According to AMSET without the carriers' screening of phonons (r²SCAN's bands fitted to HSE06's, with spin-orbit coupling), ScVO2(SO3)2 [P21/c] has an AMSET-predicted Seebeck coefficient α at 900 K for 10¹⁹ cm⁻³ electron doping of -585 uV/K.

According to AMSET without the carriers' screening of phonons (r²SCAN's bands fitted to HSE06's, with spin-orbit coupling), Sr2BiI [#166] (temperature: 900, bands: hse06, carriers: electrons, doping: 19) has an AMSET-predicted Seebeck coefficient α at 900 K for 10¹⁹ cm⁻³ electron doping of -446 uV/K, an n-type PF_max at 900 K calculated with AMSET of 14.8 μW/(cm K²), an AMSET-calculated best-axis power factor (PF) at 900 K, maximized over electron concentration of 15.4 μW/(cm K²), a ratio of the maximum n-type power factor along the best axis to the worst-axis power factor at the same carrier concentration (AMSET, 900 K) of 1.1 and a ZT at optimal n-type doping (T = 900 K, assumed κL) of 0.80.